First-principles data

| formula | space group | theory | remark | result |
|---|---|---|---|---|
| Nb2Pd3 | Immm | r2SCAN | - | unit cell volume (Z = 2) 158.5 Å³ |
| tetragonal BaAl2PtSi | I4mm, #107 | r2SCAN | - | unit cell volume (10 atoms) 210.6 Å³; volume per atom 21.06 Å³ |
| rhombohedral GeBiSbS4 | R3m, #160 | LDA | - | unit cell volume (hexagonal axes, 21 atoms) 465.1 Å³ |
| monoclinic Au5Ga2SnPb | Cm, #8 | HSE06 | - | cell volume V 374.4 Å³; number of atoms in the cell 18 |
| cubic CsTlF3 | Fm-3m, #225 | PBE | - | conventional cell volume (Z = 8) 929.6 Å³; volume per atom 23.24 Å³ |
| trigonal NiAl2 | P-3m1, #164 | r2SCAN | - | volume of the unit cell 40.36 Å³; number of atoms in the cell 3 |
| hexagonal Zr3IrAu2Zn3 | P-62m, #189 | LDA | - | cell volume V (9 atoms) 150.5 Å³ |
| ScZrZn2 | Fm-3m | PBEsol | - | unit cell volume (16 atoms) 285.8 Å³ |
| hexagonal ordered Sn0.5Ge0.5 | P6_3/mmc, #194 | GFN1-xTB (tight binding) | - | volume of the unit cell (4 atoms) 85.56 Å³ |
| CsKAu2F8 | Imm2 | PBEsol | - | unit cell volume 429.3 Å³; number of formula units Z 2; volume per atom 17.89 Å³ |
| trigonal ordered Si0.5Sn0.5 | P3m1, #156 | PET-OMAD-S (machine-learned potential) | - | unit cell volume 161.3 Å³; number of atoms in the cell 6; volume per atom 26.89 Å³ |
| tetragonal CoAl4 | I4/m, #87 | EAM (force field) | - | volume of the unit cell 154.5 Å³; number of atoms in the cell 10 |
| triclinic La5Co2Au2 | P-1, #2 | r2SCAN | - | volume of the conventional unit cell (18 atoms) 476.6 Å³; volume per atom 26.48 Å³ |
| orthorhombic SrCaTi2O6 | Cmcm, #63 | PBEsol | - | cell volume V 462.6 Å³; number of formula units Z 4 |
| cubic La6FeSn2 | Fm-3m, #225 | r2SCAN | - | cell volume V 1111 Å³; number of atoms in the cell 36 |
| KLi2Sb | R-3m | HSE12 | - | unit-cell volume (hexagonal axes, Z = 3) 331.7 Å³; volume per atom 27.64 Å³ |
| orthorhombic perovskite yttrium indium oxide | - | CHGNet 0.3.0+D3(BJ) (machine-learned potential) | - | unit cell volume 262.2 Å³; number of atoms in the cell 20; volume per atom 13.11 Å³ |
| MgZn3O4 | P-4m2 | rigid-ion Morse (force field) | - | cell volume V 94.15 Å³; number of atoms in the cell 8 |
| ZnIn2SnP4 | Fmm2 | HSE06 | - | cell volume V 774.2 Å³; number of formula units Z 4 |
| tetragonal TiCo2Al5 | I4/mmm, #139 | HSE06 | - | volume of the unit cell (Z = 2) 215.4 Å³ |
| cubic Ba2ZnH6 | Fm-3m, #225 | r2SCAN | - | volume of the unit cell 498.2 Å³; number of formula units Z 4 |
| hexagonal Ni2SnSb | P-6m2, #187 | r2SCAN | - | cell volume (4 atoms) 68.04 Å³; volume per atom 17.01 Å³ |
| orthorhombic Sr2ZrPbO6 | Pmma, #51 | MACE-MPA-0+D3(BJ) (machine-learned potential) | - | unit cell volume 291.7 Å³; number of atoms in the cell 20 |
| rhombohedral Ni3PO7 | R3m, #160 | SevenNet-0 (machine-learned potential) | not the ground state; doubtful: it relaxed to a cell whose proportions differ from the given one's by over 8% | unit cell volume (hexagonal axes, Z = 3) 373.0 Å³ |
| Ta4Mo5 | P-3m1 | MACE-MPA-0 (machine-learned potential) | - | unit-cell volume (Z = 1) 150.0 Å³ |
| GaPS2Se2 | C2 | LDA | - | unit-cell volume 271.8 Å³; number of formula units Z 2; volume per atom 22.65 Å³ |
| tetragonal AgAuGa2Te4 | I-4, #82 | r2SCAN+rVV10 | - | unit cell volume 477.1 Å³; number of formula units Z 2 |
| monoclinic Ag2Te3S | Cc, #9 | r2SCAN+rVV10 | - | unit cell volume 625.9 Å³; number of formula units Z 4 |
| rhombohedral CaLa2Ag2Al7 | R3m, #160 | PET-OMAD-S (machine-learned potential) | - | unit cell volume (hexagonal axes, Z = 3) 731.5 Å³; volume per atom 20.32 Å³ |
| rhombohedral Ti3Cr2 | R-3m, #166 | HISS | - | volume of the conventional unit cell (hexagonal axes, 15 atoms) 215.6 Å³ |
| triclinic YNpO4(OH)2 | P-1, #2 | r2SCAN | - | cell volume V 124.1 Å³; number of atoms in the cell 10 |
| hexagonal germanium arsenide | P6_3mc, #186 | r2SCAN+D4 | - | volume of the conventional unit cell 191.1 Å³; number of atoms in the cell 8 |